DFT results

At the r2SCAN+SOC level, GaCrTaO₆ [P4₂nm] shows a spin-only magnetisation of 0.25 T.
At the r2SCAN+rVV10 level, Cu₂CoSe₃ [I4/mmm] shows a computed energy gap of 0.00 eV.
At the HSE06 hybrid DFT level, RbPbTlBr₆ [P312] shows a computed energy gap of 2.21 eV.
According to HSE06 hybrid DFT, Li2YbYF8 [I-4] (remark: 4f levels left out) has a computed energy gap of 10.34 eV.
According to r2SCAN+rVV10 shifted to the HSE06 gap, LiPtCl4 [C2/c] has a 589 nm refractive index along an indicatrix axis inclined at 23° to a of 2.25, a refractive index at 589 nm at 19° to the c axis of 2.27 and an index of refraction for b-polarized light (589 nm) of 4.79.
According to r2SCAN+SOC, LiIrCdH6 [F-43m] has an electronic band gap at the r2SCAN+SOC level of 3.77 eV.
According to r2SCAN+rVV10, CsInPuSe₃ [P2₁/m] has a number of 5f electrons per plutonium atom in filled states of 5.2, a Pu 5f-band center vs. E_F (occupied states) of -1.20 eV, a number of 4p electrons per selenium atom in filled states of 4.6 and a Se 4p-band center vs. E_F (occupied states) of -2.57 eV.
According to HSE06 hybrid DFT, GePN3 [P21] has a computed energy gap of 5.49 eV.